Computed values

1. Ag2HgGeTe3S in #8, H at an interstitial site (H_{i}): a hydrogen-like model (on r2SCAN+rVV10's band mass) (remark: a hydrogen-like estimate) defect's deepest level, from the nearer band edge 0.01 eV, defect's donor level, below the conduction-band bottom 0.01 eV